compound, space group, functional, result
monoclinic C₉H₁₁MnN₉O₂, C2/c, r2SCAN+rVV10, E_above_hull 364 meV per atom; cohesion energy 4.64 eV atom⁻¹; calculated density 1.80 g cm⁻³
tetragonal LaRuIrP₂, I4̄m2, DFT (r2SCAN), elastic shear modulus 47.0 GPa; Young's modulus of elasticity 126 GPa; Poisson's ratio 0.34; calculated density 9.10 g cm⁻³; bulk modulus (K) 126 GPa; universal anisotropy factor AU 6.6